compound	cell volume (lab-measured) [Å³]
V5Ge3 (D8_8 type, P63/mcm, 16 atoms per cell, hot-pressed specimen with 40 at-% Ge, X-ray diffraction)	227.1